DFT results

SrSeO3 in P2_1/m, F dopant on an O site, Wyckoff site 2e at 0.83, 0.25, 0.89, growth conditions giving the lowest defect formation energy / r²SCAN with HSE06 band edges / formation energy with Fermi level at valence band top (charge +1) -1.00 eV / formation energy with Fermi level at valence band top (charge 0) 1.70 eV / formation energy with Fermi level at valence band top (charge -1) 4.61 eV
Ce2(CN2)NCl in Cmmm / DFT (r2SCAN) / gap slope with pressure -21.9 meV/GPa / calculated gap slope with log volume 1.69 eV / calculated least direct gap slope with log volume 1.39 eV / log moment slope with log volume 0.15 / hydrostatic bulk modulus 77.3 GPa
In3C in P2_1/c / DFT (r2SCAN) / volume 23 Å³ per atom
Cd2SnGeP4 in I-4 / ensemble Monte Carlo (on r²SCAN's valleys corrected by HSE06) / fall of the electrons' velocity between the field of its maximum and twice that field 29 % / maximum drift velocity of electrons 2.083 10⁷ cm/s / field at which electrons reach 90% of their maximum velocity 6.8 kV/cm / electron mobility along the field by Monte Carlo 4400 cm²/(V s) / field at the electrons' peak velocity 9.8 kV/cm / mean energy of electrons at 100 kV/cm 0.611 eV
TlUSeS2 in Pmmn / r²SCAN+rVV10 / site moments (U) 1.27 μB / site moments (Se) -0.11 μB / site moments (S) -0.10 μB
Sr2In3Ge in Pmm2 / DFT (r2SCAN) / mean interband ε2 from 800 to 2500 nm 12
SrY4Mg5 in P4/mmm / DFT (r2SCAN) (remark: metallic, and in good metals electrons carry most of the heat) / bulk over shear modulus 1.64 / longitudinal sound speed 4.62 km/s / transverse sound speed 2.68 km/s / mean sound speed 2.97 km/s / Debye temperature 287 K / minimum lattice thermal conductivity 0.58 W/(m K)
Ca2BiNbO6 in R3 / DFT (r2SCAN) / bulk modulus 119 GPa